With r²SCAN, we obtain for Rh3Cr [#221] a real relative permittivity (n² − k²) at 633 nm of -24 and an imaginary part of the dielectric constant at a wavelength of 633 nm of 27.
Calculations on Tl2BaSb [#99] with r2SCAN+rVV10 yield a theoretical band-gap energy (incl. SOC) of 0.00 eV.